Formula	Symmetry	System	Theory	Remark	Result
AgPbO2	No. 123	-	r²SCAN	-	lowest optical phonon frequency at Γ (imaginary shown as negative) -130.0 1/cm
Ca2Hf3O8	C2/m	+0.75% shear strain between [100] and [010]	r²SCAN	-	lowest optical phonon frequency at Γ (imaginary shown as negative) 88.39 1/cm; relative permittivity εr (electronic contribution, averaged over directions) 3.600; polarization-averaged long-wavelength refractive index 1.897
PdCs2F3Cl	No. 38	-	GGA-PBEsol	-	lowest optical phonon frequency at Γ (imaginary shown as negative) 50.88 1/cm
Ca2MgSe3	Immm	-	MACE-MPA-0 (machine-learned potential)	-	lowest optical phonon frequency at Γ (imaginary shown as negative) -33.62 1/cm
Zn2K3F7	No. 139	ε_biax = +2.4% in the (100) plane, all other strains zero	GGA-PBEsol	-	lowest optical phonon frequency at Γ (imaginary shown as negative) 61.36 1/cm; relative permittivity εr (electronic contribution, averaged over directions) 2.267; polarization-averaged long-wavelength refractive index 1.506
NaTlZnS2	C2/m	-	r²SCAN	-	lowest optical phonon frequency at Γ (imaginary shown as negative) 30.39 1/cm; relative permittivity εr (electronic contribution, averaged over directions) 5.315; polarization-averaged long-wavelength refractive index 2.305
Be4GeSn	No. 166	-	GGA-PBEsol	-	lowest optical phonon frequency at Γ (imaginary shown as negative) -62.31 1/cm
Cd6TeS5	Cm	-	PET-OMat-S+D3(BJ) (machine-learned potential)	-	lowest optical phonon frequency at Γ (imaginary shown as negative) 37.75 1/cm
Bi3SbSe3Te3	No. 160	-	rVV10	-	lowest optical phonon frequency at Γ (imaginary shown as negative) 18.51 1/cm
Cs2SeI4	I4/mmm	+2.4% biaxial strain in the (001) plane, other dimensions held	GGA-PBEsol	-	lowest optical phonon frequency at Γ (imaginary shown as negative) 17.04 1/cm; relative permittivity εr (electronic contribution, averaged over directions) 3.770; polarization-averaged long-wavelength refractive index 1.942
Al2Fe2La2C	No. 12	under biaxial strain of +0.8% in the (001) plane	HSE06	-	lowest optical phonon frequency at Γ (imaginary shown as negative) 107.4 1/cm
Cd2OTe	P3m1	at 1 GPa	HSE06	-	lowest optical phonon frequency at Γ (imaginary shown as negative) 28.12 1/cm
ZnBeSi2As4	I-4	-	r²SCAN	-	lowest optical phonon frequency at Γ (imaginary shown as negative) 102.0 1/cm; mean phonon thermal conductivity κph at a temperature of 300 K 38.24 W m-1 K-1; 300 K lattice thermal conductivity (LTC) transverse to the c axis 38.68 W m-1 K-1; c-axis component of the lattice thermal conductivity tensor at 300 K 37.37 W m-1 K-1; Tr(κL)/3 at 300 K with zero isotopic mass variance 40.03 W m-1 K-1
chalcopyrite LGSe	-	-	LDA	-	lowest optical phonon frequency at Γ (imaginary shown as negative) 65.35 1/cm
HgCd2SeTe2	No. 8	+3.38% shear deformation between [001] and [010]	Stillinger-Weber (force field)	-	lowest optical phonon frequency at Γ (imaginary shown as negative) 55.76 1/cm
dehydroxylated pyrophyllite (Al2Si4O11)	-	uniaxial [010] strain of -0.75%	SevenNet-l3i5+D3(BJ) (machine-learned potential)	-	lowest optical phonon frequency at Γ (imaginary shown as negative) 52.91 1/cm
GaY3O6	No. 146	-	CHGNet 0.3.0 (machine-learned potential)	-	lowest optical phonon frequency at Γ (imaginary shown as negative) 121.1 1/cm
Hf2Ti2O	P4/mmm	+2% uniaxial strain along [110]	HSE06	-	lowest optical phonon frequency at Γ (imaginary shown as negative) 113.8 1/cm
K4NiP2	R-3m	-	PET-OMat-S (machine-learned potential)	not the ground state	lowest optical phonon frequency at Γ (imaginary shown as negative) 59.42 1/cm
Pd2PtSc	No. 123	under 10 GPa pressure	HSE12	-	lowest optical phonon frequency at Γ (imaginary shown as negative) 138.8 1/cm
NiBa3O4	No. 139	fixed Ba3PtO4 cell	GGA-PBEsol	-	lowest optical phonon frequency at Γ (imaginary shown as negative) 34.38 1/cm
In2AgAsTe2	No. 119	-	r²SCAN	-	lowest optical phonon frequency at Γ (imaginary shown as negative) 29.38 1/cm; mean phonon thermal conductivity κph at a temperature of 300 K 2.650 W m-1 K-1; 300 K lattice thermal conductivity (LTC) transverse to the c axis 3.042 W m-1 K-1; Tr(κL)/3 at 300 K with zero isotopic mass variance 2.660 W m-1 K-1
SnZnCa	No. 216	-	HSE12	-	lowest optical phonon frequency at Γ (imaginary shown as negative) 153.2 1/cm
PbMg2SiSb4	No. 82	ε_biax = +1.6% in the (001) plane, all other strains zero	GGA-PBEsol	-	lowest optical phonon frequency at Γ (imaginary shown as negative) 37.96 1/cm
CdPt2Sc	No. 123	-	GGA-PBEsol	-	lowest optical phonon frequency at Γ (imaginary shown as negative) 100.1 1/cm
AlWO4	No. 65	ε_biax = +2% in the (001) plane, all other strains zero	HSE06	-	lowest optical phonon frequency at Γ (imaginary shown as negative) 177.7 1/cm
KHSe	No. 107	-	vdW-DF2	-	lowest optical phonon frequency at Γ (imaginary shown as negative) -124.2 1/cm
Zr2RuHg	P4/mmm	-	r²SCAN	-	lowest optical phonon frequency at Γ (imaginary shown as negative) 77.14 1/cm
HgCd2Mg2Te5	No. 44	under biaxial strain of +0.8% in the (100) plane	r²SCAN	-	lowest optical phonon frequency at Γ (imaginary shown as negative) 23.47 1/cm; relative permittivity εr (electronic contribution, averaged over directions) 6.979; polarization-averaged long-wavelength refractive index 2.642
Mn2Mg2SeTe3	No. 115	-	PET-OMat-S (machine-learned potential)	not the ground state	lowest optical phonon frequency at Γ (imaginary shown as negative) 39.14 1/cm
Ga2Cu2ScY	No. 164	-	GGA-PBEsol	-	lowest optical phonon frequency at Γ (imaginary shown as negative) 82.33 1/cm
GeSbTe3	P21/m	at 0.5 GPa	r²SCAN+rVV10	-	lowest optical phonon frequency at Γ (imaginary shown as negative) 40.72 1/cm